First-principles data

Task: estimate the r2SCAN+rVV10 result for CaLaGa₃S₇ (P2₁).
Answer: bulk modulus 55 GPa

Task: estimate the r2SCAN+rVV10 result for FrBaPS₄ (Pnma).
Answer: avg. Bader charge (Fr) 0.84 e, avg. Bader charge (Ba) 1.53 e, avg. Bader charge (P) 1.61 e and avg. Bader charge (S) -0.99 e

Q: What does r2SCAN+rVV10 give for GeOF2 (Pnna) (remark: without LO-TO splitting)?
A: The maximum zone-center phonon frequency (no LO-TO splitting) is 916 cm⁻¹.

Task: estimate the r2SCAN+rVV10 result for Ga4Se3S (P63mc).
Answer: minimum gallium–sulfur bond distance d_min 2.37 Å, Ga–Ga nearest-neighbor distance 2.43 Å and minimum gallium–selenium bond distance d_min 2.44 Å

Q: What does r2SCAN+rVV10 give for GeS monolayer/TiN(100)?
A: The unrelaxed work of adhesion is 0.702 J/m2, the interlayer distance is 2.867 Å, the WF of the contact is 2.805 eV and the VL shift on addition of the two-dimensional layer is 0.780 eV.

Task: estimate the r2SCAN+rVV10 result for Fm3̄m KCl(100) covered by Im3̄m Ta(100) (remark: this method failed a lab check: work of separation).
Answer: W_sep 0.375 J/m2

Q: What does HSE06 hybrid DFT give for C₈H₂Mn₂O₆ (R3̄)?
A: The theoretical E_g (direct) is 2.87 eV.

Q: What does r2SCAN meta-GGA give for Ba6RhPt2Au (R3)?
A: The plasma frequency ω_p is 2.09 eV, the rms Fermi velocity ⟨v_F²⟩^(1/2) is 3.47 ×10⁵ m/s, the bulk resistivity × electron mean free path is 41.9 ×10⁻¹⁶ Ω m², the lowest plasma frequency ω_p is 1.88 eV, the highest plasma frequency ω_p in any direction is 2.46 eV and the ρλ product along the best axis is 31.9 ×10⁻¹⁶ Ω m².